{"compound": "LuOCl", "space_group": "R-3m", "method": "DFT (r2SCAN)", "total magnetic moment [μB per formula unit]": 0.00}
{"compound": "ThPtSi", "space_group": "I41md", "method": "DFT (r2SCAN)", "total magnetic moment [μB per formula unit]": 0.00}
{"compound": "Cd15 Hg16 O16 Pt1 Se16", "space_group": "P1, #1", "method": "DFT (r2SCAN)", "total magnetic moment [μB per formula unit]": 0.00}
{"compound": "As1 Cd1 I1 Mn1", "space_group": "P3m1, #156", "method": "r2SCAN+rVV10", "remark": "another spin order may be lower", "total magnetic moment [μB per formula unit]": 4.84}